Calculations on KCu2Cl4 [Fddd] with r²SCAN yield a mean Cu spin magnetic moment including the spin polarization it induces of 0.50 μB.
Calculations on a Cr₂Zn₂NaO₁₀H₃(201) slab [C2/m] (no spin) with r2SCAN+rVV10 (remark: may be polar) yield a surface formation energy of 0.65 J/m2.
Calculations on the vanadium aluminum hydride V₅Al₂H₂ [C2/m] with r²SCAN yield a magnetic moment of 0.00 Bohr magnetons per atom.
With HSE, we obtain for CoRbSbF₆ [P3] a max abs(m) in Co atomic spheres of 2.62 μB.
Calculations on the potassium cerium yttrium selenide K₃CeY₂Se₆ [C2/m] with r2SCAN+rVV10 yield a J_s of 0.033 T.
Calculations on Y₂S₂Se [Immm] (+2.25% shear strain between [010] and [100]) with PBEsol on HSE06 bands + spin-orbit coupling yield an isotropic average of the electron mobility at T = 300 K of 54.74 cm2/V·s and an isotropically averaged hole mobility (T = 300 K) of 31.05 cm2/V·s.
Calculations on the magnesium zinc selenide MgZn₂Se₃ [P6₃mc] with evGW0@PBEsol yield a calculated bandgap energy of 2.87 eV.
Calculations on the aluminum oxide Al₂O₃ [Cmc2₁] with mBJ yield a calculated bandgap energy of 6.50 eV. Experiment gives Al2O3 (α, R-3c) a band gap of 8.8 eV (direct).
Calculations on tetragonal SnZnNa₂S₄ with PBE0 yield a heat of formation of -0.95 eV atom⁻¹.
With PBE0, we obtain for F replacing O adjacent to an O vacancy in cubic Sc₂O₃ [Ia3̄] a (3+/2+) CTL above the VBM of 3.60 eV, a (2+/+) CTL above the VBM of 4.35 eV, a (+/0) CTL above the VBM of 5.46 eV, a (0/-) CTL above the VBM of 5.83 eV and a (-/3-) CTL above the VBM of 6.06 eV.
Calculations on a neutral Ge vacancy in Bi₂Ge₃Te₆ [R3m] (site 3a at 0 0 0.73, Ge-rich) with r2SCAN+rVV10 yield a defect formation energy (no ionic relaxation) of 0.08 eV.
With r²SCAN, we obtain for Ca₂Au₄Al₃Sn intermetallic [P4̄m2] an orbital-resolved DOS at E_F for Ca 3d (eV⁻¹ per Ca atom) of 0.40, an orbital-resolved DOS at E_F for Au 5d (eV⁻¹ per Au atom) of 0.093, an orbital-resolved DOS at E_F for Al 3p (eV⁻¹ per Al atom) of 0.51, an orbital-resolved DOS at E_F for Sn 5s (eV⁻¹ per Sn atom) of 0.038 and an orbital-resolved DOS at E_F for Sn 5p (eV⁻¹ per Sn atom) of 0.29.